We ran r²SCAN on beta-PtO2 and found that its rms displacement at 298 K (Pt, a) is 0.046 Å, its rms displacement at 298 K (Pt, b) is 0.046 Å, its rms displacement at 298 K (Pt, c) is 0.042 Å, its rms displacement at 298 K (O, a) is 0.069 Å, its rms displacement at 298 K (O, b) is 0.069 Å and its rms displacement at 298 K (O, c) is 0.057 Å.
We ran r²SCAN on LaPdSbO6 (P312, no. 149) and found that its rms displacement at 298 K (La, c) is 0.066 Å, its rms displacement at 298 K (La, perpendicular to c) is 0.082 Å, its rms displacement at 298 K (Pd, c) is 0.069 Å, its rms displacement at 298 K (Pd, perpendicular to c) is 0.056 Å, its rms displacement at 298 K (Sb, c) is 0.070 Å and its rms displacement at 298 K (Sb, perpendicular to c) is 0.059 Å.
We ran r²SCAN on Sc6WO12 (R-3, no. 148) and found that its rms displacement at 298 K (Sc, c) is 0.067 Å, its rms displacement at 298 K (Sc, perpendicular to c) is 0.071 Å, its rms displacement at 298 K (W, c) is 0.054 Å, its rms displacement at 298 K (W, perpendicular to c) is 0.054 Å, its rms displacement at 298 K (O, c) is 0.074 Å and its rms displacement at 298 K (O, perpendicular to c) is 0.080 Å.
When ZnV2O6 (P-1) is calculated with r²SCAN, the rms displacement at 298 K (Zn, a) is 0.096 Å, the rms displacement at 298 K (Zn, b) is 0.088 Å, the rms displacement at 298 K (Zn, c) is 0.074 Å, the rms displacement at 298 K (V, a) is 0.074 Å, the rms displacement at 298 K (V, b) is 0.067 Å and the rms displacement at 298 K (V, c) is 0.072 Å.
When π-Mg3FeAl9Si5 is calculated with r²SCAN, the rms displacement at 298 K (Si, c) is 0.093 Å and the rms displacement at 298 K (Si, perpendicular to c) is 0.081 Å.
We ran r²SCAN on Bi2MgPtO6 (P21/c, no. 14) and found that its rms displacement at 298 K (Pt, a) is 0.052 Å, its rms displacement at 298 K (Pt, b) is 0.057 Å, its rms displacement at 298 K (Pt, c) is 0.055 Å, its rms displacement at 298 K (O, a) is 0.080 Å, its rms displacement at 298 K (O, b) is 0.082 Å and its rms displacement at 298 K (O, c) is 0.083 Å.
We ran r²SCAN on Mg2CdO3 (Cc, no. 9) and found that its rms displacement at 298 K (Mg, a) is 0.082 Å, its rms displacement at 298 K (Mg, b) is 0.081 Å, its rms displacement at 298 K (Mg, c) is 0.084 Å, its rms displacement at 298 K (Cd, a) is 0.093 Å, its rms displacement at 298 K (Cd, b) is 0.092 Å and its rms displacement at 298 K (Cd, c) is 0.098 Å.
When Sc2C (P-3m1, no. 164) is calculated with r²SCAN, the rms displacement at 298 K (Sc, c) is 0.076 Å, the rms displacement at 298 K (Sc, perpendicular to c) is 0.076 Å, the rms displacement at 298 K (C, c) is 0.087 Å and the rms displacement at 298 K (C, perpendicular to c) is 0.077 Å.
When RbGa3(SeO3)2F6 (P63mc, no. 186) is calculated with r²SCAN, the rms displacement at 298 K (O, c) is 0.104 Å, the rms displacement at 298 K (O, perpendicular to c) is 0.124 Å, the rms displacement at 298 K (F, c) is 0.136 Å and the rms displacement at 298 K (F, perpendicular to c) is 0.109 Å.
When Sr2Cu2ZrS5 (C2/m, no. 12) is calculated with r²SCAN, the rms displacement at 298 K (Zr, a) is 0.097 Å, the rms displacement at 298 K (Zr, b) is 0.090 Å, the rms displacement at 298 K (Zr, c) is 0.090 Å, the rms displacement at 298 K (S, a) is 0.093 Å, the rms displacement at 298 K (S, b) is 0.089 Å and the rms displacement at 298 K (S, c) is 0.094 Å.
We ran r2SCAN+rVV10 on K6O2IBr (P4/mmm) and found that its rms displacement at 298 K (Br, c) is 0.175 Å and its rms displacement at 298 K (Br, perpendicular to c) is 0.181 Å.
When FeSbO4 (Cmmm, no. 65) is calculated with r2SCAN+U, the rms displacement at 298 K (O, a) is 0.074 Å, the rms displacement at 298 K (O, b) is 0.078 Å and the rms displacement at 298 K (O, c) is 0.063 Å.
We ran r²SCAN on SrLaCuGaO5 (Cm, no. 8) and found that its rms displacement at 298 K (O, a) is 0.098 Å, its rms displacement at 298 K (O, b) is 0.096 Å and its rms displacement at 298 K (O, c) is 0.100 Å.
We ran r2SCAN+U on NiTi2O2(PO4)2 (P21/c, no. 14) and found that its rms displacement at 298 K (Ni, a) is 0.074 Å, its rms displacement at 298 K (Ni, b) is 0.067 Å, its rms displacement at 298 K (Ni, c) is 0.073 Å, its rms displacement at 298 K (Ti, a) is 0.062 Å, its rms displacement at 298 K (Ti, b) is 0.065 Å and its rms displacement at 298 K (Ti, c) is 0.062 Å.
When orthorhombic Pr2SiO4Te is calculated with r²SCAN, the rms displacement at 298 K (Pr, a) is 0.069 Å, the rms displacement at 298 K (Pr, b) is 0.076 Å, the rms displacement at 298 K (Pr, c) is 0.081 Å, the rms displacement at 298 K (Si, a) is 0.061 Å, the rms displacement at 298 K (Si, b) is 0.068 Å and the rms displacement at 298 K (Si, c) is 0.064 Å.
We ran r²SCAN on BaCa2MgSi2O8 (P-3, no. 147) and found that its rms displacement at 298 K (Ba, c) is 0.063 Å, its rms displacement at 298 K (Ba, perpendicular to c) is 0.100 Å, its rms displacement at 298 K (Ca, c) is 0.074 Å, its rms displacement at 298 K (Ca, perpendicular to c) is 0.091 Å, its rms displacement at 298 K (Mg, c) is 0.069 Å and its rms displacement at 298 K (Mg, perpendicular to c) is 0.071 Å.